RuPdGaAl (Pmmm, No. 47) was studied in r2SCAN meta-GGA, where its electronic DOS at the Fermi energy equals 0.27 per eV per atom. CdZr2TeO8 (Cmmm) was studied in r2SCAN meta-GGA, where its E_hull equals 32 meV per atom, its atomisation energy per atom equals 5.55 eV atom⁻¹, its volumetric mass density equals 6.01 g cm⁻³ and its energy of formation including the spin-orbit interaction equals -2.428 eV atom⁻¹. K2TlZn2F7 (I4/mmm, No. 139) was studied in r2SCAN meta-GGA, where its electron band mass equals 0.64 m0. Cs2Sb2Se5 (P-1, No. 2) was studied in r2SCAN+rVV10, where its occupation n_5p per Cs atom equals 6.0, its mean energy of the filled cesium 5p states measured from the valence band edge equals -8.35 eV, its occupation n_5s per Sb atom equals 1.8, its mean energy of the filled antimony 5s states measured from the valence band edge equals -8.69 eV, its occupation n_5p per Sb atom equals 2.6 and its occupation n_4p per Se atom equals 4.6. Within r2SCAN meta-GGA, CaMg14Hf (P-6m2, No. 187) is found to have a Vzz(Ca) of 1.99 ×10²¹ V/m², an asymmetry parameter of the electric field gradient at Ca of 0.00, a magnitude of e²qQ/h at the Ca site of 1.96 MHz, a highest Ca NQR frequency of 0.420 MHz, a Vzz(Hf) of 6.64 ×10²¹ V/m² and an asymmetry parameter of the electric field gradient at Hf of 0.00. Within r2SCAN meta-GGA, BaAuScSe2S (Cmcm, No. 63) is found to have a ∂Eg/∂p of -21.8 meV/GPa, a theoretical hydrostatic deformation potential of the gap (dE_g/dlnV) of 1.25 eV, a theoretical aV (lowest direct gap) of 1.01 eV and an inverse volume compressibility of 57.5 GPa. Mg2Pd9Bi (P4/mmm) was studied in r2SCAN meta-GGA, where its σ_abs/V for a small spherical nanoparticle in water at λ = 400–700 nm equals 14 μm²/μm³ and its σ_abs/V for a small spherical nanoparticle in water at λ = 700–1350 nm equals 4.1 μm²/μm³. Within r2SCAN meta-GGA, ThPd2Si2 (I4/mmm, No. 139) is found to have a dip position in the reflection spectrum of 700 nm and a dip reflectance of 49 %.